Calculated properties

Compound & Symmetry & System & Functional & Remark & Result \\
\hline
orthorhombic TiWGe$_{2}$Si$_{2}$ & F222, No. 22 & - & DFT-PBEsol & without LO-TO splitting & highest phonon wavenumber at q = 0 (without LO–TO splitting) 379 cm⁻¹ \\
tetragonal calcium beryllium fluoride CaBeF$_{4}$ & I4$_{1}$/a, No. 88 & - & DFT-r2SCAN & - & ab-plane hole mass 8.6 m0; effective mass of holes in the c direction 14 m0 \\
pyrite-type MnTe$_{2}$ & - & - & r²SCAN+rVV10 & - & magnetic moment 0.00 μ_B/atom \\
trigonal ordered Mg$_{0.5}$Cd$_{0.5}$S & P3m1, No. 156 & temperature: 300 & r²SCAN+rVV10 & - & lattice thermal conductivity along the most conductive direction at room temperature (BTE, r2SCAN) 9.90 W/(m·K); directionally averaged lattice thermal conductivity κ$_{l}$ at room temperature for a monoisotopic composition (Peierls–Boltzmann equation, r2SCAN) 7.94 W/(m·K); four-phonon contribution to the total scattering rate of heat-carrying phonons at room temperature (BTE, r2SCAN) 16.4 %; r2SCAN BTE mean free path Λ$_{50}$ at 50% thermal conductivity accumulation at room temperature 32.7 nm; κ$_{ph}$,a (300 K, r2SCAN BTE) 9.90 W/(m·K); lattice thermal conductivity along the b axis at room temperature (BTE, r2SCAN) 9.90 W/(m·K) \\